DFT results

Task: estimate the PBEsol on HSE06 bands + spin-orbit coupling result for AlBP2 (R3m) (+0.8% uniaxial strain along [0001]).
Answer: electron mobility μ_e at room temperature averaged over directions normal to the stress axis 351.0 cm²/Vs